DFT results

[HSE06] wurtzite AlN (space group P63mc), Zr on Al's site next to a vacancy of N: total magnetisation (charge state +3) = 1 μ_B, total magnetisation (charge state +2) = 0 μ_B, total magnetisation (charge state +1) = 1 μ_B, total magnetisation (charge state 0) = 2 μ_B, total magnetisation (charge state -1) = 1 μ_B, total magnetisation (charge state -2) = 0 μ_B
[r²SCAN+U] Tl₂CuNiCl₆ (space group I4/mmm): Tl 6s electron count per atom (filled states) = 2.0, occupied Tl 6s band center relative to the valence band maximum = -2.72 eV, Tl 6p electron count per atom (filled states) = 0.7, Cu 3d electron count per atom (filled states) = 9.4, occupied Cu 3d band center relative to the valence band maximum = -3.43 eV, Ni 3d electron count per atom (filled states) = 8.3
[HSE06] Ti3B2 (space group P4/mbm), Zr substituting for Ti (12-fold site), 1 in 18: density of states N(E) averaged over approximately E_F ± 0.4 eV = 0.708 states/eV per atom
[r²SCAN+rVV10 and r²SCAN] AgCd2GaTe4 (space group I-42m): largest longitudinal component of the piezoelectric stress tensor in any direction = 0.09 C m⁻², maximum longitudinal piezoelectric strain coefficient = 2.2 pC/N, largest shear piezoelectric strain coefficient = 5.3 pC/N, unsigned hydrostatic piezo coefficient d_h = 0.0 pC/N, max. longitudinal piezo voltage constant g = 22.5 mV m/N, max. coupling kt² = 0.1 %
[r²SCAN, from the elastic constants] Zr₃₂GeTe₃₁ (space group Cm): polycrystalline longitudinal sound velocity = 4.64 km/s, transverse elastic wave velocity v_t of the polycrystalline material = 2.60 km/s, Debye temperature (T_D) derived from the elastic tensor = 292 K
[r²SCAN] V₂SiO₇ (space group P6₃/m): bulk modulus under hydrostatic loading = 34.9 GPa
[HSE06] Pb₃Sn₂SeTe₄ (110) surface (space group I4/mmm), film thickness 9.5 Å: CBM depth below vacuum = 3.7 eV
[MS1] PVO₄ (space group Cmcm): calculated band-gap energy = 1.0 eV
[MACE-MPA-0 (machine-learned potential)] Ni₇Cd (space group Fm3̄m): polycrystalline longitudinal elastic wave velocity v_l = 5.513 km/s, transverse acoustic velocity v_T in polycrystalline form = 2.925 km/s, Debye temperature (elastic) = 425.6 K
[r²SCAN+rVV10 with HSE06 band edges] tungstenite (tungsten(IV) sulfide) (space group P6₃/mmc), point defect Tm(W), at the defect's most favorable μ limit (remark: further charges may be stable): energy of formation for net charge +1 with the electron chemical potential at the VBM = 4.28 eV, energy of formation for net charge 0 with the electron chemical potential at the VBM = 3.61 eV, energy of formation for net charge -1 with the electron chemical potential at the VBM = 3.73 eV
[r²SCAN] LaMgAuZn (space group F4̄3m): DOS at E_F = 0.49 per eV per atom
[r²SCAN] Sr₂Pd₄In₃Sb (space group P4̄m2): real part of the relative permittivity at 633 nm = -13, imaginary part of the dielectric function at 633 nm = 10
[r²SCAN+rVV10 with HSE06 band edges] Mg₂Al₂Se₅ (space group P3̄m1), point defect Alᵢ, at the defect's most favorable μ limit (remark: further charges may be stable): formation energy for E_F in the middle of the band gap = 1.09 eV
[r²SCAN] CsEu(CO3)2 (space group C2/c): C 2p electron count per atom (filled states) = 1.4, occupied C 2p band center relative to the valence band maximum = -6.12 eV, O 2p electron count per atom (filled states) = 4.7, occupied O 2p band center relative to the valence band maximum = -3.23 eV
[r²SCAN] Zr₂Al₃ (space group Fdd2): modulus of elasticity in shear = 75.4 GPa, Young's modulus (Y) = 186 GPa, negative ratio of transverse to axial strain = 0.23, volumetric mass density = 4.70 g/cm3, bulk modulus under hydrostatic loading = 115 GPa, universal anisotropy index A^U = 0.18 [lab value: density 4.7 g/cm³ (X-ray density)]
[r²SCAN] NbIr₃ (space group P6₃/mmc): average Bader charge of Nb = 1.65 e, average Bader charge of Ir = -0.55 e